Computed values

Compound	Symmetry	Functional	Result
potassium palladium neptunium selenide (K2Pd2NpSe4)	#12	r²SCAN+rVV10	site moments (Pd) -0.09 μB; site moments (Np) 3.13 μB
Ra2GdNbO6	Fm-3m	DFT-r2SCAN	site moments (Gd) 6.84 μB
rubidium nickel uranium selenide (RbNiUSe3)	#63	r²SCAN+rVV10	site moments (Ni) -0.84 μB; site moments (U) 1.95 μB
K2MnPu2Se6	C2/m	r²SCAN+rVV10	site moments (Mn) 4.29 μB; site moments (Pu) 4.34 μB
Ti2Co4Al3 intermetallic	#164	DFT-r2SCAN	site moments (Ti) -0.18 μB
Sr2Ca6Ni intermetallic	#225	DFT-r2SCAN	site moments (Sr) 0.09 μB; site moments (Ni) 0.13 μB
manganese cobalt arsenide (MnCoAs)	#62	DFT-r2SCAN	site moments (Mn) 3.69 μB; site moments (Co) -0.63 μB; site moments (As) -0.05 μB
magnesium chromium titanium sulfide (Mg2CrTi3S8)	#166	DFT-r2SCAN	site moments (Cr) 2.96 μB; site moments (Ti) 0.77 μB